compound; symmetry; case; method; remark; result
ordered ScIn0.5Al0.5; #65; -; r²SCAN; -; net spin moment 0.0 μB/atom
ScTi4N4; I4/m; -; G0W0 from r2SCAN; -; "G0W0 electron lifetime at 2 eV 4.6 fs; electron λ_inel (2 eV, G₀W₀) 0.82 nm; electron λ_inel (5 eV, G₀W₀) 0.3 nm; τ_h at 2 eV (G₀W₀) 5.1 fs; hole λ_inel (2 eV, G₀W₀) 1.2 nm"
CoGa2Se3; P3m1; -; r2SCAN+rVV10; -; net spin moment 0.0 μB/atom
Mn4CoZnN2; #187; -; r²SCAN; -; "C11 234 GPa; C12 60.9 GPa; C13 68.6 GPa; C33 269 GPa; C44 90.2 GPa"
C6H10Br2Cl2CuN8; #14; -; r2SCAN+rVV10; -; "in-plane electron mass 3.9 m0; density of states effective mass for electrons 8.9 m0; conduction band effective density of states N_c at 300 K 6.6e+20 cm^-3; splitting between the lowest CB and the next like-spin CB 0.00 eV; ΔE from CBM to opposite-spin CBM 2.09 eV; effective hole mass 1.5 m0"
MnFeAl4; #123; -; r2SCAN, for the best-conducting or the mean polarisation; above a zero of ε1 at 0.56 eV that is too damped to count; lowest plasmon energy (best-conducting or mean polarization) 18.69 eV
orthorhombic Sr2Si (001)/orthorhombic LaAsTe (100); -; -; r2SCAN+rVV10; -; "ideal work of separation 1.12 J/m²; shortest nearest-neighbor distance across the interface 3.10 Å; interface dipole barrier 0.12 eV"
WIn2SbO8; Cmmm; -; HSE; -; minimum optical phonon frequency ω_min at the Γ point (imaginary modes negative) 105.4 cm^-1
La2Pd4GaGe3; #115; -; r²SCAN; -; "La-5d N(E_F) per eV per La atom 0.83; La-4f N(E_F) per eV per La atom 0.085; Pd-4d N(E_F) per eV per Pd atom 0.30; Ga-4s N(E_F) per eV per Ga atom 0.041; Ga-4p N(E_F) per eV per Ga atom 0.53; Ge-4s N(E_F) per eV per Ge atom 0.033"
TlAc(PO4)2; R-3; -; r²SCAN; -; "E_above_hull 32 meV atom⁻¹; crystal binding energy relative to isolated atoms 5.44 eV/atom; mass per unit volume 6.83 g/cm³; E_form (SOC) -2.504 eV/atom"
K3Ac2BiS6; C2/m; -; r2SCAN+rVV10; -; calculated bandgap 3.3 eV
Rb3VO(CO3)(O2)2; #8; -; r²SCAN; -; C46 -0.6 GPa
fcc Co (111)/rhombohedral Sb (0001); -; -; r2SCAN+rVV10; -; "ideal work of separation 1.65 J/m²; shortest nearest-neighbor distance across the interface 2.63 Å; work function difference (film minus the substrate) 0.88 eV"
SrRuO3 (monostrontium ruthenate); #167; -; r²SCAN; -; "strontium electric field gradient (V_zz) 2.90 ×10²¹ V/m²; EFG asymmetry (Sr) 0.00; Sr quadrupolar coupling constant C_Q (absolute value) 21.4 MHz; frequency of the uppermost Sr NQR line 3.57 MHz; ruthenium electric field gradient (V_zz) -0.88 ×10²¹ V/m²; EFG asymmetry (Ru) 0.00"
Na2CeYTe4; #10; -; r2SCAN+rVV10; -; "electron effective mass along the a axis 1.5 m0; electron effective mass along the b axis 1.7 m0; m_e* (⊥ ab) 1.9 m0"
Sr2TeBr2; R-3m; sheet, 2 layers; rVV10; -; cleavage energy 0.2 J/m²
Ba2HfTe2S2; #139; -; r2SCAN+rVV10; -; "Ba root mean square displacement (1D RMSD) at 298 K 0.108 Å; Hf root mean square displacement (1D RMSD) at 298 K 0.086 Å; Te root mean square displacement (1D RMSD) at 298 K 0.105 Å; S root mean square displacement (1D RMSD) at 298 K 0.105 Å"
Gd2IrO6; #19; (001) face, top layer O, then O, O and Ir; r²SCAN; -; change in distance of the outermost O atoms from the slab midplane on relaxation 0.40 Å
layered monoclinic germanium(IV) selenide; -; neutral missing Ge atom, 4e (0.17, 0.15, 0.28), Ge-rich environment; r2SCAN+rVV10; -; change in net magnetic moment 0.0 μ_B
Lu6As2Sb3Bi; #12; -; MACE-MPA-0 (machine-learned potential); -; minimum optical phonon frequency ω_min at the Γ point (imaginary modes negative) 39.99 cm^-1
TaNb6W; P4/mmm; -; r²SCAN; -; maximum ρλ over the transport axes 5.03 ×10⁻¹⁶ Ω m²
FePt3O8; #186; -; r²SCAN; -; "normalized volume derivative of the magnetic moment, (V/M)(dM/dV) 0.65; incompressibility K 114 GPa"
Rb2CdCl3F; #71; -; r2SCAN + SOC; -; "spin splitting of the valence band 0.00 meV; valence-band spin-splitting coefficient α 0.00 eV Å; conduction-band spin splitting 0.00 meV; conduction-band spin-splitting constant α 0.00 eV Å"
HfSiO4; I41/amd; P on Si's site next to Si on Hf's site; HSE; -; "total magnetic moment in charge state +1 0 μ_B; total magnetic moment in charge state 0 1 μ_B"